With r2SCAN+rVV10 shifted to the HSE06 gap, we obtain for KNa2PuBr6 (R3) a RI (long-wavelength limit) of 1.66, an optical permittivity ε_opt of 2.76, an optical constant n at 589 nm of 1.68, a double refraction at long wavelengths of 0.004, a birefringence at a wavelength of 589 nm of 0.004 and a V-number of 44.
Calculations on Y2OsPt3Si4 (P-4m2) (+2.4% biaxial strain in the (001) plane) with vdW-DF yield a calculated VBM–CBM gap of 0.00 eV.
With MS1, we obtain for HfNbPt2Te8 (C2/m) (remark: doubtful: it includes the strain energy of another functional's geometry) an E_form of -0.51 eV/atom.
Calculations on Li2ScTlS2Se2 (P1) (-0.75% uniaxial strain along [010]) with PET-MAD-S 1.6 (machine-learned potential) yield a lowest optical phonon frequency at Γ (imaginary shown as negative) of 65.93 cm⁻¹.
Calculations on O6PbTi2 (C2/m) (absolute temperature 600 K) with r2SCAN meta-GGA yield a lattice thermal conductivity of 3.2 W m⁻¹ K⁻¹, a κL (isotopically pure) of 3.2 W m⁻¹ K⁻¹, a κL at 100 nm grain size of 2.7 W m⁻¹ K⁻¹, a phonon thermal diffusivity Dph of 1.0 mm²/s, a volumetric heat capacity at constant volume of 3.18 MJ/(m³ K) and an anharmonic phonon linewidth as a percentage of phonon frequency (weighted by heat capacity) of 6.8.
With r2SCAN+rVV10, we obtain for thallous sulfide (P31m) a K0 of 22 GPa.
Calculations on Sc4NiIr2 (R-3m) with Eliashberg theory (on r2SCAN's linear response, with PBEsol's spin-orbit correction) yield a γ (r2SCAN, with SOC correction if any) of 11.36 mJ/(mol K²), a superconducting transition temperature from anisotropic Eliashberg theory in r2SCAN, including any correction for spin-orbit coupling of 0.0 K, an EPC constant λ of 0.26, a r2SCAN superconducting transition temperature from isotropic Eliashberg theory including any spin-orbit correction of 0.0 K, an electron–phonon coupling constant times mean square phonon energy (r2SCAN, including any spin–orbit correction) of 113 meV² and an ωln of 16.3 meV.
Calculations on MgScSe4Y (Imma) with r2SCAN+rVV10 (remark: without LO-TO splitting) yield a highest-frequency Γ mode without LO–TO splitting of 276 cm⁻¹.
Calculations on KAg2SbS4 (I-42m) with r2SCAN+rVV10 yield an electron effective mass of 0.28 m_0.
With r2SCAN meta-GGA, we obtain for C2CeNi (Amm2) a resistivity × MFP, worst axis of 39.8 ×10⁻¹⁶ Ω m².
Calculations on AlF5Tl2 (P4/mmm) with r2SCAN meta-GGA yield a total magnetic moment per atom of 0.00 Bohr magnetons per atom.
With r2SCAN meta-GGA, we obtain for EuGePt (P2_13) (remark: metallic, and in good metals electrons carry most of the heat) a K/μ of 4.20, a speed of sound (longitudinal) of 3.32 km/s, a vt of 1.41 km/s, an average speed of sound of 1.60 km/s, a Debye temperature of 167 K and a theoretical minimum κL of 0.42 W m⁻¹ K⁻¹.
With r2SCAN+rVV10, we obtain for GdPo2Tl (R-3m) a total magnetic moment per atom of 0.00 Bohr magnetons per atom.
With r2SCAN meta-GGA, we obtain for Zr3GaC2 (P63/mmc) a NN Zr–C separation of 2.26 Å and a NN Zr–Ga separation of 2.98 Å.
With r2SCAN+rVV10, we obtain for Tl3I2Cl (C2/c) an energy above the convex hull of 40 meV per atom, an E_coh per atom of 2.73 eV/atom, a crystal density of 6.52 g/cc and an E_form (SOC) of -0.764 eV/atom.
Calculations on holes in FeP3 (P-1) with r2SCAN + spin-orbit coupling (remark: The undoped crystal's own electrons and holes change the coefficient by 10 μV/K or more up to 10¹⁸ per cm³ at 600 K and up to 10¹⁹ at 900 K, and the second set's often at heavier doping and lower temperature too. Those values, of which some even have their sign reversed, hang on the gap, and on giving electrons and holes the same relaxation time. r2SCAN usually makes a gap too narrow) yield a Seebeck coefficient α for a doping density of 1e+18/cm³ at room temperature of 642 μV K⁻¹, a Seebeck coefficient α for a doping density of 1e+19/cm³ at room temperature of 445 μV K⁻¹, a Seebeck coefficient α for a doping density of 1e+20/cm³ at room temperature of 252 μV K⁻¹ and a Seebeck coefficient α for a doping density of 1e+21/cm³ at room temperature of 88 μV K⁻¹.
With MGGAC, we obtain for O6RaSb2 (P-31m) (remark: doubtful) a harmonic mean of the directional hole effective masses of 1.958 m_0.
With optB88-vdW, we obtain for MoNb3Ta4 (P4/mmm) an E_form of -0.04 eV/atom.
Calculations on Al5Ba2Zn3 (P-4m2) with r2SCAN meta-GGA yield a bare Drude plasma energy of 4.44 eV, a lowest unscreened intraband plasma energy over electric-field directions of 3.65 eV, a lowest plasmon frequency of 11.47 eV, a negative of the ratio of the real to the imaginary part of the permittivity at 633 nm of 0.13, a solar absorptivity of the opaque material of 39 % and a luminous transmittance of a 10 nm thick film of 20 %.
With r2SCAN shifted to the HSE06 gap + spin-orbit coupling, we obtain for BiGaSe3 (Ama2) a calculated absorption onset relative to the band gap of 0.24 eV, an optical absorption edge at 10 μm⁻¹ (direct transitions only) of 2.04 eV, a linear absorption coefficient (direct transitions, 589 nm) of 14 per μm and an ideal solar cell efficiency for a 0.5 μm thick absorber with direct absorption only of 24.1 %.
With r2SCAN+rVV10, we obtain for a cubic zinc gallate (100)/rhombohedral LiRhO2(10-14) junction a shortest interatomic distance across the interface of 1.92 Å and an interface dipole barrier of 1.10 eV.
Calculations on K2AuAl3Te6 (C2/c) with HSE06 hybrid DFT yield a calculated minimum direct band gap of 2.43 eV.
Calculations on stillwellite-(Ce) (BCeO5Si) with r2SCAN+U yield a phonon free energy at 50 K of 97 meV per atom, a phonon free energy at 100 K of 96 meV per atom, a phonon free energy at 200 K of 89 meV per atom, a phonon free energy at 298 K of 76 meV per atom, a phonon free energy at 600 K of 8 meV per atom and a phonon free energy at 1000 K of -132 meV per atom.
With r2SCAN meta-GGA, we obtain for Ag5MgY4 (P4/mmm) a bare plasma frequency ωpl of 4.48 eV, an rms Fermi velocity ⟨v_F²⟩^(1/2) of 5.48 ×10⁵ m/s, a ρ·λ of 14.5 ×10⁻¹⁶ Ω m², a minimum unscreened plasma frequency of 4.11 eV, a ħω_p (max) of 4.66 eV and an electrical resistivity times electron mean free path (ρ·λ) for transport along the best axis of 13.3 ×10⁻¹⁶ Ω m².
With r2SCAN meta-GGA, we obtain for AuCuHfTi (P4mm) a N(EF) with SOC of 0.51 per eV per atom.
Calculations on Fm-3m Co2MnGe(110) on P-43m Cu3TaSe4(110) with r2SCAN+rVV10 yield a shortest interatomic distance across the interface of 2.30 Å and an interface dipole barrier of -1.17 eV.
Calculations on the (1 0 0) MgO6Sr2Te surface (C2/m) with r2SCAN meta-GGA (remark: may be polar) yield a surface energy σ of 1.42 J m⁻².
Calculations on potassium tetracyanothallate(III) (I4_1/a) with r2SCAN meta-GGA yield a me* in the ab plane of 3.3 m_0 and an electron effective mass along c of 5.4 m_0.
With r2SCAN meta-GGA, we obtain for La4Li6NaO24V8 (Pmm2) a volume of 10.7 Å³/atom.
With r2SCAN+rVV10, we obtain for a bcc vanadium(110)/hexagonal molybdenum disulfide (0001) junction, lattice match 2 a shortest interatomic distance across the interface of 2.27 Å and an interface dipole barrier of -0.124 eV.
With HISS, we obtain for InNi4Sc (F-43m) a D(E) averaged from about 0.2 eV below to about 0.2 eV above EF of 0.483 states/eV per atom.
With r2SCAN+rVV10, we obtain for Cd2SiTe4 (I-42m) an energy above the convex hull of 12 meV per atom, an E_coh per atom of 2.82 eV/atom, a crystal density of 5.34 g/cc and an E_form (SOC) of -0.311 eV/atom.